Computed values

KLi2PTe4 (I-42m), H_i defect by a hydrogen-like model (on r2SCAN+rVV10's band mass) (remark: a hydrogen-like estimate) → deepest defect level from the nearest band edge (DD-RSH-CAM) 0.08 eV, E_C − E_D of interstitial hydrogen (DD-RSH-CAM) 0.08 eV